According to r2SCAN+rVV10, orthorhombic Ag₂GeS₃ (space group Cmc2₁, No. 36) has a magnetic moment per formula unit of 0.00 μB.

According to r²SCAN, K15MgIn15SnO32 (space group Cm) has a magnetic moment per formula unit of 0.00 μB.

According to r2SCAN+rVV10, MnNi5 (space group Cmmm) has a magnetic moment per formula unit of 7.00 μB.

According to r²SCAN, orthorhombic Tm₂Ni₂Al (space group Immm, No. 71) (remark: another spin order may be lower) has a magnetic moment per formula unit of 3.45 μB.

At the r²SCAN level, tetragonal Ti₄CoRh (space group P4/mmm, No. 123) shows a magnetic moment per formula unit of 0.00 μB.

According to r²SCAN, orthorhombic Ti₂BiO (space group Cmcm, No. 63) (remark: the magnetic order is undecided) has a magnetic moment per formula unit of 0.91 μB.

According to r2SCAN+D3, monoclinic WAl₄ (space group Cm, No. 8) has a magnetic moment per formula unit of 0.00 μB.

According to r2SCAN+U, monoclinic LuMnF₆ (space group C2/c, No. 15) (remark: the magnetic order is undecided) has a magnetic moment per formula unit of 4.0 μB.

At the revPBE+D3 level, monoclinic CeMoO₄Cl (space group Pc, No. 7) shows a magnetic moment per formula unit of 1.00 μB.

At the r²SCAN level, Ba2Sb (space group I4/mmm) shows a magnetic moment per formula unit of 0.00 μB.

At the LAK level, Si3P4 (space group I-42m) shows a magnetic moment per formula unit of 0.00 μB.

According to GGA-PBEsol, rhombohedral KErTe₂ (space group R-3m, No. 166) (remark: other calculations of this phase find no net moment) has a magnetic moment per formula unit of 2.79 μB.